Within r2SCAN with HSE06 band edges, TiB on InGaP2(001) (remark: this method failed its lab check) is found to have an n-type Schottky barrier height of 0.68 eV and a p-type Schottky barrier height of 1.06 eV.
A configurationally random alloy of Cd0.357Mg0.643SiAs2 (I-42d) was studied in r2SCAN meta-GGA, where its ΔH_f equals -0.34 eV/atom.
Within DFT (PBEsol), ZnBe3Se4 (P-43m) is found to have a direction-averaged optical dielectric constant of 6.411, a long-wavelength index of refraction (isotropic average) of 2.532 and an extraordinary minus ordinary refractive index of 0.000.
Ga2TeSeS (Cc) was studied in r2SCAN+rVV10, where its Bader partial charge averaged over Ga sites equals 1.01 e, its Bader partial charge averaged over Te sites equals -0.43 e, its Bader partial charge averaged over Se sites equals -0.73 e and its Bader partial charge averaged over S sites equals -0.86 e.
PbGe3Si (Imm2) (+1.5% uniaxial strain along [010]) was studied in PET-MAD-S 1.6 (machine-learned potential), where its minimum optical phonon frequency ω_min at the Γ point (imaginary modes negative) equals 33.06 1/cm.
Zn3Ni2Ba (Cmcm) was studied in r2SCAN meta-GGA, where its 44 component of the elastic stiffness tensor in Voigt notation equals 48.7 GPa, its 55 component of the elastic stiffness tensor in Voigt notation equals 27.5 GPa and its 66 component of the elastic stiffness tensor in Voigt notation equals 8.7 GPa.
Within r2SCAN+rVV10, Y2LaTe3 (P-3m1) is found to have an optical absorption per unit volume of a small spherical particle in water between 400 and 700 nm of 26 μm²/μm³ and an optical absorption per unit volume of a small spherical particle in water between 700 and 1350 nm of 19 μm²/μm³.
Within DD-RSH-CAM, gallium-site magnesium in Ga8SbAs7 (F-43m) (16e site (0.62, 0.62, 0.62)) is found to have a (0/1-) charge transition level above the VBM of 0.03 eV and a (0/1-) charge transition level below the CBM of 0.99 eV.
Within r2SCAN meta-GGA, tricopper silicide (Cu3Si) (P6_3/mmc) is found to have a V/N of 12.5 Å3/atom.
Within r2SCAN+rVV10, InLi3Br6 (C2/c) is found to have an energy above the convex hull of 3 meV atom⁻¹, a cohesive energy (E_coh) of 3.08 eV/atom and a crystal density of 4.16 g/cc.
Tl3AuLi4 (P4/mmm) was studied in r2SCAN meta-GGA, where its V/N equals 19.0 Å3/atom.
Within DFT (PBEsol), Ba2SiGeTe6 (P-1) (P-1 site ordering, fraction of unlike pairs = 0%) is found to have a ΔH_f of -0.69 eV/atom.
SnV2P4O14 (P1) was studied in r2SCAN+U, where its Curie-Weiss temperature θ_CW equals 6.5 K.
Within r2SCAN+U, Sn2Ti3Co3Li4O16 (Cm) is found to have a ΔH_f of -2.27 eV/atom.
CB electrons in caesium triborate (CsB3O5) (P2_12_12_1) was studied in HSE06+SOC, where its 600 K Seebeck coefficient when doped to 1e+18 carriers per cubic centimeter equals -505 μV K⁻¹, its 600 K Seebeck coefficient when doped to 1e+19 carriers per cubic centimeter equals -309 μV K⁻¹ and its 600 K Seebeck coefficient when doped to 1e+20 carriers per cubic centimeter equals -132 μV K⁻¹.
Within PET-OMat-S (machine-learned potential), CuIrWNb (Pmm2) (remark: without LO-TO splitting) is found to have a highest optical phonon frequency at Γ of 235 1/cm.
MgCaSrAsSb (Cmc2_1) was studied in PET-OMAD-S (machine-learned potential), where its V/N equals 28.7 Å3/atom.
GaPtNiTi (F-43m) was studied in r2SCAN meta-GGA, where its titanium 3d density of states at the Fermi energy per eV per titanium atom equals 1.20, its nickel 3d density of states at the Fermi energy per eV per nickel atom equals 1.01, its platinum 5d density of states at the Fermi energy per eV per platinum atom equals 0.35, its gallium 4s density of states at the Fermi energy per eV per gallium atom equals 0.036 and its gallium 4p density of states at the Fermi energy per eV per gallium atom equals 0.34.
SrC3 (C2/m) was studied in r2SCAN+rVV10, where its net magnetization equals 0.00 μ_B/atom.
Na2SnO3 (C2/m) was studied in r2SCAN shifted to the HSE06 gap, where its direct-transition absorption onset at α = 1 × 10⁴ cm⁻¹ equals 4.56 eV, its calculated onset energy in excess of the band gap E_g equals 0.17 eV, its direct-transition absorption onset at α = 10 × 10⁴ cm⁻¹ equals 5.03 eV, its 589 nm absorption coefficient due to k-conserving transitions equals 0.00 per μm and its ideal solar cell efficiency η (thickness L = 0.5 μm, direct absorption) equals 0.0 %.
SrCuO2 (Cmmm) was studied in r2SCAN meta-GGA, where its ΔH_f equals -1.77 eV/atom.
Sulfur-site nitrogen (site 1 of 3) in MoTa4S3Se7 (Cm) (1-in-9 replacement) was studied in HSE06+D3(BJ) (remark: doubtful: the cells may differ in a second way, such as a distortion that only some of them made, so their differences needn't come from the stated change), where its DOS near E_F (about ±0.4 eV) equals 0.356 states/eV per atom.
Within r2SCAN+rVV10, nickel-site zinc in Ga4Cu2NiSr (R-3m) (1-in-4 replacement) is found to have a DOS near E_F (about ±0.4 eV) of 0.313 states/eV per atom.
Within HSE06 hybrid DFT, Y6PbO12 (P-1) is found to have a calculated minimum vertical gap between the valence and conduction bands of 1.78 eV and a calculated band gap with SOC of 1.69 eV.